Calculated properties

BaMg4Ag2 in P42/mnm | r2SCAN meta-GGA | V/N 24.9 A^3/atom
ZrMnFeP2 in I-4m2 | r2SCAN meta-GGA | E_f -0.77 eV/atom
Ba4In2O7 in Cmcm | r²SCAN+rVV10 | average Bader volume of Ba 26.2 Å3 | average Bader volume of In 12.1 Å3 | average Bader volume of O 16.3 Å3
SbS in P-3m1, (0001) plane strained biaxially by +0.5% | rVV10 | E_strained − E_unstrained 0.362 meV atom⁻¹ | average of the two in-plane principal stresses (tension taken as positive) 0.436 GPa
ordered Ba0.75Sr0.25S in Cmmm, free holes | HSE06 + SOC | largest ratio of power factor to scattering time at room temperature with a thermopower of at least 100 μV/K in magnitude 24 ×10¹⁰ W/(m K² s)
Fr5TlBr6 in C2/m | r²SCAN+rVV10 | EFG Vzz (Tl) 1.08 ×10²¹ V/m² | quadrupole asymmetry parameter for thallium 0.18
h-MnInO3 in P6_3cm | r²SCAN+U | B0 185 GPa
CrW3(PO4)6 in P1 | HSE06 hybrid DFT | high-frequency dielectric constant 3.34 | optical refractive index 1.83 | Δn 0.034 | normal-incidence reflectivity from ε∞ 0.086 | electronic polarizability volume 48.4 Å³ per formula unit